Compound; Space group; Functional; Average static dielectric constant; Average polar optical phonon energy ħω_po [meV]; Mean phonon energy [meV]
mercury beryllium telluride (Hg3BeTe4); I-42m; r2SCAN meta-GGA; 19.0; 13; 16